Computed values

KBi₂Cl₇ in Cmmm, no. 65; r2SCAN+rVV10; unit-cell volume (Z = 2) 628.4 Å³
chalcopyrite LiInSe₂ in I4̄2d, no. 122; PET-OMat-S+D3(BJ) (machine-learned potential); unit cell volume 409.3 Å³; number of atoms in the cell 16
CsFeHgAs in P4/nmm, no. 129; r2SCAN meta-GGA; volume of the conventional unit cell (Z = 2) 229.9 Å³
HfZrN2O in I4mm; PET-OMAD-S (machine-learned potential); unit-cell volume 172.5 Å³; number of atoms in the cell 10
BiNbO4 in P2/c; r2SCAN meta-GGA; unit cell volume (12 atoms) 158.8 Å³; volume per atom 13.23 Å³
half-Heusler LuPdBi in F4̄3m, no. 216; DFT (PBEsol); cell volume 282.0 Å³; number of formula units Z 4
HfCoPtSi2 in Cmme; PET-OMat-S (machine-learned potential); unit cell volume (Z = 4) 292.5 Å³; volume per atom 14.63 Å³
YZr₂Rh₃ in P4/mmm, no. 123; HSE06 hybrid DFT; unit-cell volume (6 atoms) 111.2 Å³; volume per atom 18.53 Å³
Hf₂GaAs₃ in P4̄m2, no. 115; SevenNet-0 (machine-learned potential); cell volume V 113.3 Å³; number of formula units Z 1
CdZn₃STe₃ in R3m, no. 160; r2SCAN meta-GGA; volume of the unit cell (hexagonal axes) 663.7 Å³; number of formula units Z 3
CdMgO2 in R-3m; DFT (PBE); conventional cell volume (hexagonal axes) 139.0 Å³; number of formula units Z 3; volume per atom 11.59 Å³
SrRu4Ge6 in I-42m; r2SCAN meta-GGA; conventional cell volume (Z = 2) 392.7 Å³
BaMoF₅ in C2/c, no. 15; DFT (PBEsol); unit cell volume 531.2 Å³; number of formula units Z 4; volume per atom 18.97 Å³
PbCdSeTe in R3m; PET-MAD-S 1.6 (machine-learned potential); cell volume (hexagonal axes) 344.8 Å³; number of formula units Z 3
ZnGeP2S6 in R3; r2SCAN+D4; unit cell volume (hexagonal axes, 30 atoms) 667.2 Å³; volume per atom 22.24 Å³
CdZn₇S₈ in P3m1, no. 156; Stillinger-Weber (force field); unit cell volume 325.8 Å³; number of formula units Z 1
Au₇Ga₃Sn in C2/m, no. 12; r2SCAN meta-GGA; unit cell volume (22 atoms) 424.4 Å³
Ba2NiAs2 in P63/mmc; r2SCAN meta-GGA; unit cell volume 285.7 Å³; number of atoms in the cell 10; volume per atom 28.57 Å³
BiPO₄ in Cmcm, no. 63; PBEsol+D3; cell volume (24 atoms) 315.5 Å³
MnCoRhSn in Pmmm, no. 47; OFR2; volume of the unit cell 56.80 Å³; number of formula units Z 1
CaRhSi3 in I4mm; PET-OMAD-S (machine-learned potential); conventional cell volume 168.5 Å³; number of formula units Z 2
Y5SbSe4 in Immm; r2SCAN+rVV10; cell volume V (Z = 2) 496.4 Å³; volume per atom 24.82 Å³
TiSn3O8 in I-42m; LAK; unit cell volume (24 atoms) 269.8 Å³
NbRhCo₄ in F4̄3m, no. 216; r2SCAN meta-GGA; cell volume (Z = 4) 297.2 Å³; volume per atom 12.38 Å³
HgAlGaS₄ in I4̄, no. 82; DFT-LDA; cell volume V (Z = 2) 298.6 Å³
NaSbI₄ in C2/m, no. 12; r2SCAN+rVV10; volume of the conventional unit cell (12 atoms) 463.9 Å³
Ni3Si in Pm-3m; optB86b-vdW; unit cell volume (4 atoms) 42.40 Å³
Sc2SbTe in P-6m2; PET-MAD-S 1.6 (machine-learned potential); volume of the conventional unit cell 103.7 Å³; number of atoms in the cell 4; volume per atom 25.94 Å³
FeNiB2 in Pmn21; BLYP; unit cell volume (8 atoms) 66.34 Å³
Li₂MgGe in F4̄3m, no. 216; r2SCAN+rVV10; cell volume 260.6 Å³; number of atoms in the cell 16
Ti₃VSi₄ in Pmmm, no. 47; MACE-MPA-0 (machine-learned potential); cell volume V (Z = 1) 112.4 Å³
BaInAlGe2 in P3m1; HSE06 hybrid DFT; volume of the unit cell 134.0 Å³; number of atoms in the cell 5; volume per atom 26.81 Å³